Computed values

M-YTaO4 (space group C2/c) / PET-OMAD-S (machine-learned potential) / cell volume V 289.8 Å³ / number of atoms in the cell 24
TaW2B (space group Cmcm) / DFT (r2SCAN) / volume of the conventional unit cell (Z = 4) 217.4 Å³
InBi2Se4 (space group R-3m) / r²SCAN+D3(BJ) / conventional cell volume (hexagonal axes) 581.1 Å³ / number of atoms in the cell 21
tetragonal Pd₂Zr₂Ca (space group I4/mmm) / HISS / unit-cell volume 232.5 Å³ / number of atoms in the cell 10
FeMnB2 (space group Pmn21) / DFT (PBE) / cell volume V (Z = 2) 65.26 Å³ / volume per atom 8.158 Å³
tetragonal ordered LuW₀.₅Mo₀.₅ (space group P4mm) / DFT (r2SCAN) / conventional cell volume 86.23 Å³ / number of atoms in the cell 4
tetragonal TlCsClI (space group P4mm) / DFT (PBE) / unit cell volume (4 atoms) 193.2 Å³
tetragonal PbHgCu₂Te₄ (space group I4̄2m) / DFT (r2SCAN) / cell volume (Z = 2) 498.4 Å³
monoclinic GaIn₃NAs₃ (space group Cm) / PET-OMAD-S (machine-learned potential) / cell volume V 371.1 Å³ / number of atoms in the cell 16 / volume per atom 23.20 Å³
trigonal InPbCsCl₆ (space group P312) / DFT (PBEsol) / volume of the unit cell 325.5 Å³ / number of formula units Z 1
tetragonal NiPt₂Co₆Fe₅ (space group P4mm) / DFT (PBEsol) / unit cell volume 161.0 Å³ / number of formula units Z 1
trigonal Cd₃ZnHg₂SSe₅ (space group P3m1) / revPBE+D3(BJ) / unit cell volume 325.2 Å³ / number of atoms in the cell 12